Mg$_2$P$_2$Se$_6$ [R$\bar{3}$, No. 148], electrons by r2SCAN + spin-orbit coupling → thermopower S with 1e+18 carriers/cm³ at 600 K -668 μV/K, thermopower S with 1e+19 carriers/cm³ at 600 K -470 μV/K, thermopower S with 1e+20 carriers/cm³ at 600 K -274 μV/K, thermopower S with 1e+21 carriers/cm³ at 600 K -108 μV/K
Ti$_2$Pd$_5$Cu [I4/mmm, No. 139] by r2SCAN → V/N 14.5 Å³ per atom
BaMg$_2$In$_4$Al [R$\bar{3}$m, No. 166] by r2SCAN → mean Bader charge on barium atoms 1.21 e, mean Bader charge on magnesium atoms 1.33 e, mean Bader charge on indium atoms -1.01 e, mean Bader charge on aluminum atoms 0.16 e
TaAl$_3$ on top of H-terminated diamond(001) by r2SCAN → specific interfacial energy 1.95 J/m2